DFT results

r²SCAN+rVV10 run on K₆InTe₄Cl (P6₃mc) finished: vibrational entropy (50 K) = 112 J/(mol K), vibrational entropy (100 K) = 259 J/(mol K), vibrational entropy (200 K) = 446 J/(mol K), vibrational entropy (298 K) = 562 J/(mol K), vibrational entropy (600 K) = 769 J/(mol K), vibrational entropy (1000 K) = 922 J/(mol K)
DFT (r2SCAN) run on YP₅ (P2₁/m) finished: vibrational entropy (50 K) = 9.0 J/(mol K), vibrational entropy (100 K) = 36.6 J/(mol K), vibrational entropy (200 K) = 95.4 J/(mol K), vibrational entropy (298 K) = 142.2 J/(mol K), vibrational entropy (600 K) = 237.6 J/(mol K), vibrational entropy (1000 K) = 312.0 J/(mol K)
DFT (r2SCAN) run on Ni₃C (R-3c) finished: vibrational entropy (50 K) = 5.6 J/(mol K), vibrational entropy (100 K) = 25.6 J/(mol K), vibrational entropy (200 K) = 64.8 J/(mol K), vibrational entropy (298 K) = 94.8 J/(mol K), vibrational entropy (600 K) = 156.8 J/(mol K), vibrational entropy (1000 K) = 206.0 J/(mol K) [experimental value: Ni3C (hexagonal, R-3c): standard entropy = 106 J/(mol K) (298 K)]
r²SCAN+rVV10 run on LaI₃ (Cmcm) finished: vibrational entropy (50 K) = 42.0 J/(mol K), vibrational entropy (100 K) = 94.8 J/(mol K), vibrational entropy (200 K) = 158.8 J/(mol K), vibrational entropy (298 K) = 197.6 J/(mol K), vibrational entropy (600 K) = 266.8 J/(mol K), vibrational entropy (1000 K) = 317.6 J/(mol K) [experimental value: standard entropy = 213 J/(mol K) (orthorhombic)]
r²SCAN+rVV10 run on SrCaZnSb₂ (Cmc2₁) finished: vibrational entropy (50 K) = 30.0 J/(mol K), vibrational entropy (100 K) = 83.0 J/(mol K), vibrational entropy (200 K) = 157.5 J/(mol K), vibrational entropy (298 K) = 205.0 J/(mol K), vibrational entropy (600 K) = 290.5 J/(mol K), vibrational entropy (1000 K) = 354.0 J/(mol K)
r²SCAN+U run on NiP₂O₇ (P2₁) finished: vibrational entropy (100 K) = 27 J/(mol K), vibrational entropy (200 K) = 82 J/(mol K), vibrational entropy (298 K) = 135 J/(mol K), vibrational entropy (600 K) = 265 J/(mol K), vibrational entropy (1000 K) = 380 J/(mol K)
DFT (r2SCAN) run on Li₈Bi₂PdO₁₀ (C2/m) finished: vibrational entropy (50 K) = 21 J/(mol K), vibrational entropy (100 K) = 86 J/(mol K), vibrational entropy (200 K) = 250 J/(mol K), vibrational entropy (298 K) = 397 J/(mol K), vibrational entropy (600 K) = 718 J/(mol K), vibrational entropy (1000 K) = 974 J/(mol K)
r²SCAN+rVV10 run on MnAs2S4 (C2/m) finished: vibrational entropy (50 K) = 26.6 J/(mol K), vibrational entropy (100 K) = 76.3 J/(mol K), vibrational entropy (200 K) = 163.1 J/(mol K), vibrational entropy (298 K) = 224.7 J/(mol K), vibrational entropy (600 K) = 341.6 J/(mol K), vibrational entropy (1000 K) = 429.8 J/(mol K)
DFT (r2SCAN) run on rhombohedral B4C (R-3m) finished: vibrational entropy (50 K) = 0.0 J/(mol K), vibrational entropy (100 K) = 1.5 J/(mol K), vibrational entropy (200 K) = 10.0 J/(mol K), vibrational entropy (298 K) = 25.5 J/(mol K), vibrational entropy (600 K) = 77.5 J/(mol K), vibrational entropy (1000 K) = 131.0 J/(mol K) [experimental value: standard entropy = 27.11 J/(mol K) (298.15 K)]
DFT (r2SCAN) run on ordered AlSb₀.₁₂₅As₀.₈₇₅ (F-43m) finished: vibrational entropy (50 K) = 5.0 J/(mol K), vibrational entropy (100 K) = 16.4 J/(mol K), vibrational entropy (200 K) = 38.2 J/(mol K), vibrational entropy (298 K) = 54.8 J/(mol K), vibrational entropy (600 K) = 87.4 J/(mol K), vibrational entropy (1000 K) = 112.4 J/(mol K)
r²SCAN+U run on AgV(SO₄)₂ (C2/m) finished: vibrational entropy (50 K) = 31 J/(mol K), vibrational entropy (100 K) = 79 J/(mol K), vibrational entropy (200 K) = 164 J/(mol K), vibrational entropy (298 K) = 235 J/(mol K), vibrational entropy (600 K) = 396 J/(mol K), vibrational entropy (1000 K) = 534 J/(mol K)
DFT (r2SCAN) run on LiCuO (I4/mmm) finished: vibrational entropy (50 K) = 4.8 J/(mol K), vibrational entropy (100 K) = 16.8 J/(mol K), vibrational entropy (200 K) = 41.1 J/(mol K), vibrational entropy (298 K) = 61.8 J/(mol K), vibrational entropy (600 K) = 107.1 J/(mol K), vibrational entropy (1000 K) = 143.7 J/(mol K)
DFT (r2SCAN) run on MgS (P63mc) finished: vibrational entropy (50 K) = 3.8 J/(mol K), vibrational entropy (100 K) = 13.4 J/(mol K), vibrational entropy (200 K) = 34.0 J/(mol K), vibrational entropy (298 K) = 50.4 J/(mol K), vibrational entropy (600 K) = 82.8 J/(mol K), vibrational entropy (1000 K) = 107.8 J/(mol K) [experimental value: MgS (Fm-3m): standard entropy = 50.33 J/(mol K) (298.15 K)]
r²SCAN+rVV10 run on Ge(SO4)2 (C2/c) finished: vibrational entropy (50 K) = 18 J/(mol K), vibrational entropy (100 K) = 50 J/(mol K), vibrational entropy (200 K) = 116 J/(mol K), vibrational entropy (298 K) = 175 J/(mol K), vibrational entropy (600 K) = 317 J/(mol K), vibrational entropy (1000 K) = 442 J/(mol K)
r²SCAN+rVV10 run on Sr2CaBi2 (P-3m1) finished: vibrational entropy (50 K) = 49.0 J/(mol K), vibrational entropy (100 K) = 112.0 J/(mol K), vibrational entropy (200 K) = 191.0 J/(mol K), vibrational entropy (298 K) = 239.5 J/(mol K), vibrational entropy (600 K) = 325.5 J/(mol K), vibrational entropy (1000 K) = 389.0 J/(mol K)
DFT (r2SCAN) run on TlFe2S3 (P21/m) finished: vibrational entropy (50 K) = 48.6 J/(mol K), vibrational entropy (100 K) = 96.0 J/(mol K), vibrational entropy (200 K) = 169.2 J/(mol K), vibrational entropy (298 K) = 221.4 J/(mol K), vibrational entropy (600 K) = 321.0 J/(mol K), vibrational entropy (1000 K) = 396.0 J/(mol K)